Calculated properties

## In3Al2N2P3 (R3m), (0001) biaxial strain, ε = -2%
PBEsol results
atomic volume: 18.6 Å³/atom